compound, space group, case, theory, trapping energy [eV], level below conduction band [eV], distortion energy [eV]
Ba3SrSb2O9, "P-1, No. 2", excess electron self-trapped as a small polaron, r²SCAN, 0.75, 2.74, 1.99